Calculated properties

| compound | space group | case | functional | remark | result |
|---|---|---|---|---|---|
| monoclinic Ni2Pt | C2/m, No. 12 | - | r2SCAN | - | hull distance 9 meV atom⁻¹; E_coh 5.09 eV/atom; electronic density of states at the Fermi level N(EF) 1.21 per eV per atom; band-structure Sommerfeld coefficient γ_band 8.58 mJ/(mol K²); theoretical density 14.03 g/cc; formation energy per atom including spin-orbit coupling -0.089 eV/atom |
| Ag2MnTeO6 | R3 | - | r²SCAN+U | - | phonon entropy Sph(50 K) 29 J/(mol K); phonon entropy Sph(100 K) 75 J/(mol K); phonon entropy Sph(200 K) 159 J/(mol K); phonon entropy Sph(298 K) 228 J/(mol K); phonon entropy Sph(600 K) 378 J/(mol K); phonon entropy Sph(1000 K) 500 J/(mol K) |
| orthorhombic Mn4NiPt5 | Pmmm, No. 47 | - | r2SCAN | - | hull distance 13 meV atom⁻¹; E_coh 5.23 eV/atom; electronic density of states at the Fermi level N(EF) 0.47 per eV per atom; band-structure Sommerfeld coefficient γ_band 11.1 mJ/(mol K²); theoretical density 14.49 g/cc; formation energy per atom including spin-orbit coupling -0.609 eV/atom |
| Nb2Al | I4/mmm | - | PBEsol+DMFT | - | electronic specific heat coefficient 9.822 mJ/(mol K²) |
| Sc2SbP | P63/mmc | - | r2SCAN | - | hull distance 23 meV atom⁻¹; E_coh 4.88 eV/atom; electronic density of states at the Fermi level N(EF) 0.23 per eV per atom; band-structure Sommerfeld coefficient γ_band 2.20 mJ/(mol K²); theoretical density 4.58 g/cc; formation energy per atom including spin-orbit coupling -1.384 eV/atom |
| V5Ru6Pt | Immm | - | r2SCAN | - | hull distance 71 meV atom⁻¹; E_coh 5.86 eV/atom; electronic density of states at the Fermi level N(EF) 0.76 per eV per atom; band-structure Sommerfeld coefficient γ_band 21.5 mJ/(mol K²); theoretical density 10.76 g/cc; formation energy per atom including spin-orbit coupling -0.291 eV/atom |
| BiIn3Te4 | Immm | - | r²SCAN+rVV10 | - | hull distance 66 meV atom⁻¹; E_coh 2.88 eV/atom; electronic density of states at the Fermi level N(EF) 0.59 per eV per atom; band-structure Sommerfeld coefficient γ_band 11.12 mJ/(mol K²); theoretical density 7.13 g/cc; formation energy per atom including spin-orbit coupling -0.321 eV/atom |
| monoclinic SrAu2In3 | C2/m, No. 12 | - | r2SCAN | - | hull distance 48 meV atom⁻¹; E_coh 3.16 eV/atom; electronic density of states at the Fermi level N(EF) 0.38 per eV per atom; band-structure Sommerfeld coefficient γ_band 5.40 mJ/(mol K²); theoretical density 9.11 g/cc; formation energy per atom including spin-orbit coupling -0.533 eV/atom |
| tetragonal NbPd9Au2 | P4/mmm, No. 123 | - | r2SCAN | - | hull distance 27 meV atom⁻¹; E_coh 4.41 eV/atom; electronic density of states at the Fermi level N(EF) 0.77 per eV per atom; band-structure Sommerfeld coefficient γ_band 21.8 mJ/(mol K²); theoretical density 12.92 g/cc; formation energy per atom including spin-orbit coupling -0.230 eV/atom |
| monoclinic TiNb6Rh2 | C2/m, No. 12 | - | r2SCAN | - | hull distance 43 meV atom⁻¹; E_coh 6.31 eV/atom; electronic density of states at the Fermi level N(EF) 0.61 per eV per atom; band-structure Sommerfeld coefficient γ_band 12.96 mJ/(mol K²); theoretical density 8.90 g/cc |
| tetragonal Y2IrPd3Ge4 | P4mm, No. 99 | - | r2SCAN | - | hull distance 29 meV atom⁻¹; E_coh 5.13 eV/atom; electronic density of states at the Fermi level N(EF) 0.48 per eV per atom; band-structure Sommerfeld coefficient γ_band 11.3 mJ/(mol K²); theoretical density 8.94 g/cc; formation energy per atom including spin-orbit coupling -0.808 eV/atom |
| Cu10Sn3 with Pt on 10 of 20 Cu sites and Ga on 2 of 6 Sn sites | - | - | r2SCAN | it fails the test of stability | volume change vs. the unreacted elements -6.91 %; formation energy (E_form) -0.3039 eV/atom; formation energy relative to competing phases 0.0968 eV/atom |
| monoclinic Ca2N2Br | C2/c, No. 15 | - | r2SCAN | - | hull distance 47 meV atom⁻¹; E_coh 4.28 eV/atom; electronic density of states at the Fermi level N(EF) 0.26 per eV per atom; band-structure Sommerfeld coefficient γ_band 3.10 mJ/(mol K²); theoretical density 3.46 g/cc |
| tetragonal Sc4Sb2O | I4/mmm, No. 139 | - | r2SCAN | - | hull distance 89 meV atom⁻¹; E_coh 5.01 eV/atom; electronic density of states at the Fermi level N(EF) 0.53 per eV per atom; band-structure Sommerfeld coefficient γ_band 8.75 mJ/(mol K²); theoretical density 5.21 g/cc; formation energy per atom including spin-orbit coupling -1.570 eV/atom |
| orthorhombic La2Pt3 | Immm, No. 71 | - | r2SCAN | - | hull distance 37 meV atom⁻¹; E_coh 6.16 eV/atom; electronic density of states at the Fermi level N(EF) 0.53 per eV per atom; band-structure Sommerfeld coefficient γ_band 6.30 mJ/(mol K²); theoretical density 12.45 g/cc; formation energy per atom including spin-orbit coupling -1.125 eV/atom |
| tetragonal Ca2IrNi3P4 | P-4m2, No. 115 | P = 8 GPa | PBEsol+DMFT | - | electronic specific heat coefficient 14.44 mJ/(mol K²) |
| tetragonal Sc3RhCo2 | I4/mmm, No. 139 | P = 3 GPa | PBEsol+DMFT | - | electronic specific heat coefficient 9.078 mJ/(mol K²) |
| amorphous Ti39Al30W25Ta6 | - | - | r2SCAN | a learned potential made the glass; some cells are partly ordered | density of states N(EF) 0.78 per eV per atom; bare electronic specific heat coefficient 2.2 ×10⁻⁴ k_B/K per atom |
| monoclinic NaAg2PtCl8 | P2/m, No. 10 | - | r²SCAN+rVV10 | - | hull distance 29 meV atom⁻¹; E_coh 2.91 eV/atom; electronic density of states at the Fermi level N(EF) 0.18 per eV per atom; band-structure Sommerfeld coefficient γ_band 5.0 mJ/(mol K²); theoretical density 4.28 g/cc; formation energy per atom including spin-orbit coupling -0.906 eV/atom |
| orthorhombic K2CuVS4 | Fddd, No. 70 | - | r²SCAN+rVV10 | - | phonon entropy Sph(50 K) 32.8 J/(mol K); phonon entropy Sph(100 K) 93.6 J/(mol K); phonon entropy Sph(200 K) 191.2 J/(mol K); phonon entropy Sph(298 K) 260.0 J/(mol K); phonon entropy Sph(600 K) 392.0 J/(mol K); phonon entropy Sph(1000 K) 492.0 J/(mol K) |
| Ba2Au2Sn3 | Cmcm | - | r2SCAN | - | hull distance 101 meV atom⁻¹; E_coh 3.59 eV/atom; electronic density of states at the Fermi level N(EF) 0.36 per eV per atom; band-structure Sommerfeld coefficient γ_band 6.02 mJ/(mol K²); theoretical density 8.20 g/cc; formation energy per atom including spin-orbit coupling -0.631 eV/atom |
| monoclinic Ir3Te4Se2 | C2/m, No. 12 | - | r2SCAN | - | hull distance 40 meV atom⁻¹; E_coh 4.28 eV/atom; electronic density of states at the Fermi level N(EF) 0.20 per eV per atom; band-structure Sommerfeld coefficient γ_band 4.14 mJ/(mol K²); theoretical density 9.95 g/cc; formation energy per atom including spin-orbit coupling -0.318 eV/atom |
| trigonal MoSn3Se8 | P3m1, No. 156 | - | PBEsol+DMFT | - | electronic specific heat coefficient 7.49 mJ/(mol K²) |
| orthorhombic TaV3C | Pnma, No. 62 | - | r2SCAN | - | hull distance 41 meV atom⁻¹; E_coh 6.29 eV/atom; electronic density of states at the Fermi level N(EF) 0.55 per eV per atom; band-structure Sommerfeld coefficient γ_band 6.50 mJ/(mol K²); theoretical density 9.47 g/cc; formation energy per atom including spin-orbit coupling -0.370 eV/atom |